| formula | space group | method | result |
|---|---|---|---|
| Ba$_{3}$Fe$_{4}$MoO$_{12}$ | P1 | r2SCAN+U | magnetic moment 0.00 μB per formula unit |
| Ti$_{4}$MnIr$_{3}$ | I4/mmm | DFT (r2SCAN) | net magnetic moment 0.00 μB per formula unit |